| compound | symmetry | functional | remark | result |
|---|---|---|---|---|
| C7H3F2Bi | P21/m | MACE-MPA-0+D3(BJ) (machine-learned potential) | - | unit cell volume (26 atoms) 339.1 Å³ |
| AlGa3N4 | No. 6 | GFN1-xTB (tight binding) | - | cell volume V 102.4 Å³; number of formula units Z 1 |
| La3LuO | No. 221 | r²SCAN+D3(BJ)-ATM | - | unit cell volume (5 atoms) 135.8 Å³ |
| FeNaO3 | No. 227 | r²SCAN+U | - | cell volume V (80 atoms) 903.2 Å³ |
| Cu3PSe4 | No. 121 | hybrid DFT (HSE06) | - | unit cell volume 332.8 Å³; number of formula units Z 2 |
| Mo4Se7S | No. 160 | SevenNet-l3i5+D3(BJ) (machine-learned potential) | - | unit cell volume (hexagonal axes) 702.5 Å³; number of formula units Z 3; volume per atom 19.52 Å³ |
| Hg2Mn4SeTe5 | No. 8 | DFT (r2SCAN) | - | cell volume 771.4 Å³; number of atoms in the cell 24 |
| TaAlCu4 | F-43m | EAM (force field) | - | unit-cell volume 325.6 Å³; number of atoms in the cell 24; volume per atom 13.57 Å³ |
| Cu4Au2Pt | No. 139 | EAM (force field) | doubtful: it relaxed to a cell whose proportions differ from the given one's by over 8% | unit cell volume (Z = 2) 208.2 Å³ |
| VScTe2O8 | No. 14 | r²SCAN+rVV10 | - | volume of the conventional unit cell 653.3 Å³; number of atoms in the cell 48; volume per atom 13.61 Å³ |
| YGe2TaO8 | No. 82 | DFT (r2SCAN) | - | unit cell volume (Z = 2) 253.8 Å³; volume per atom 10.58 Å³ |
| TiZrPb2O6 | No. 8 | DFT (r2SCAN) | - | cell volume V (20 atoms) 276.2 Å³ |
| PbMg4SiO8 | No. 156 | DFT (r2SCAN) | - | unit cell volume 161.3 Å³; number of atoms in the cell 14 |
| VP2 | No. 12 | DFT (r2SCAN) | - | unit cell volume 163.5 Å³; number of atoms in the cell 12 |
| BiScS3 | No. 11 | PBE0 | - | conventional cell volume (Z = 2) 261.7 Å³ |
| Cs2Ca2BiSb | P4mm | r²SCAN+rVV10 | - | volume of the unit cell (Z = 1) 260.9 Å³ |